Computed values

According to r2SCAN+rVV10, rocksalt tantalum monocarbide has an ω_p,mid/ω_p,max (principal values) of 1, a flat-surface absorptance averaged over the solar spectrum of 29 %, a daylight transmittance at a film thickness of 10 nm of 45 %, a LSPR quality factor −ε′/ε″ (λ = 633 nm) of 1.05, a power reflection coefficient at 633 nm of 68 % and a ΔR between polarizations at 633 nm of 0 points.
According to r2SCAN+rVV10, Ni₂YGe₂ (space group I4/mmm) has an ω_p,mid/ω_p,max (principal values) of 0.77, a flat-surface absorptance averaged over the solar spectrum of 44 %, a daylight transmittance at a film thickness of 10 nm of 40 %, a LSPR quality factor −ε′/ε″ (λ = 633 nm) of 0.00, a power reflection coefficient at 633 nm of 40 % and a ΔR between polarizations at 633 nm of 14 points.
At the DFT (r2SCAN) level, Zr₃C₂Cl₂ (space group P3m1) shows an ω_p,mid/ω_p,max (principal values) of 1, a flat-surface absorptance averaged over the solar spectrum of 57 %, a daylight transmittance at a film thickness of 200 nm of 0.00 %, a LSPR quality factor −ε′/ε″ (λ = 555 nm) of 0.00, a power reflection coefficient at 555 nm of 24 % and a ΔR between polarizations at 555 nm of 20 points.
According to DFT (r2SCAN), K6O (space group I4/mmm) has an ω_p,mid/ω_p,max (principal values) of 1, a flat-surface absorptance averaged over the solar spectrum of 28 %, a daylight transmittance at a film thickness of 10 nm of 92 %, a LSPR quality factor −ε′/ε″ (λ = 633 nm) of 2.88, a power reflection coefficient at 633 nm of 73 % and a ΔR between polarizations at 633 nm of 8 points.